Computed values

SrAl2(P2O7)2 (space group P-1), temperature: 600 K by DFT (r2SCAN) -> third-order force as a percentage of the second-order force for classical thermal displacements 17, percentage share of four-phonon interactions in the scattering of heat-conducting phonons 15, tunnelling contribution as a percentage of thermal conductivity 30
Sn3GeS4 (space group Pm) by r2SCAN+rVV10 shifted to the HSE06 gap -> zero-frequency electronic refractive index 3.43, electronic dielectric constant 11.8, index of refraction at 589 nm 4.35, static electronic birefringence 0.189, birefringence at 589 nm 0.307, direct-transition absorption onset at α = 1 × 10⁴ cm⁻¹ 1.68 eV
ScRh2Sn (space group Fm-3m) by DFT (r2SCAN) -> nearest-neighbour bond length d(Rh–Sn) 2.77 Å, nearest-neighbour bond length d(Sc–Rh) 2.77 Å
V6IrPt (space group Pm-3) by DFT (r2SCAN) -> small-sphere absorption in water over the 400–700 nm range 10 μm²/μm³, small-sphere absorption in water over the 700–1350 nm range 2.7 μm²/μm³
δ-Cr, temperature: 600 K by DFT (r2SCAN) -> frequency at 50% cumulative lattice thermal conductivity for 100 nm grains 185 1/cm, frequency at 90% cumulative lattice thermal conductivity for 100 nm grains 277 1/cm
ZrS2O6 (space group P-3m1) by HSE06+D3 (remark: doubtful: it relaxed to a cell whose proportions differ from the given one's by over 8%) -> volume per atom 16 Å³/atom
GaSe, 2D form by r2SCAN+D3(BJ) -> CBM depth below vacuum 3.6 eV
AgGa5Se8 (space group P-42m) by DFT (r2SCAN) -> rigidity modulus 20 GPa, Young's modulus E 51 GPa
LaIr2As2 (space group P4/nmm) by DFT (r2SCAN) -> formation energy from the elements -0.9 eV/atom
Li4HfS4 (space group C2/m) by r2SCAN shifted to the HSE06 gap -> calculated absorption onset energy minus bandgap 0.05 eV, direct-transition absorption onset at α = 10 × 10⁴ cm⁻¹ 3.66 eV, direct-transition absorption coefficient α(589 nm) 0.00 per μm, photovoltaic efficiency limit of a 0.5 μm film from direct optical transitions 14.4 %
La2RhGe2 (space group C2/m) by DFT (r2SCAN) -> nearest-neighbour bond length d(Rh–Ge) 2.52 Å, nearest-neighbour bond length d(La–Rh) 3.10 Å, nearest-neighbour bond length d(La–Ge) 3.13 Å
Ti2CuGa2 (space group P4/mbm) by DFT (r2SCAN) -> average Bader volume of Ti 11.7 Å³, average Bader volume of Cu 16.7 Å³, average Bader volume of Ga 18.1 Å³
Cs2TlVI6 (space group C2/m) by r2SCAN+U+rVV10 -> principal EFG component Vzz at the Cs site -1.32 ×10²¹ V/m², η of the EFG at Cs 0.98, Cs quadrupolar coupling magnitude 0.109 MHz, Cs NQR frequency ν_NQR (highest line) 0.021 MHz, principal EFG component Vzz at the Tl site 2.22 ×10²¹ V/m², η of the EFG at Tl 0.81
delafossite AgAlO2 (space group R-3m), O 1s core level, reference: IrO2, in space group 136 by DFT (r2SCAN) -> core-level binding energy referenced to the VBM 529.30 eV, BE shift -0.70 eV, initial-state CLS -2.47 eV, final-state part of the XPS binding energy shift 1.77 eV
Cs3AmO2Cl4 (space group C2/c) by r2SCAN+rVV10 -> formation energy from the elements -2.4 eV/atom
Bi6TeO12(14-50) surface (space group R-3), 2 Bi (out of Bi6TeO4) termination above 2 O, 2 O, Bi4TeO4 (out of Bi6TeO4) and 2 O by DFT (r2SCAN) -> displacement of surface bismuth atoms away from the middle of the slab -0.15 Å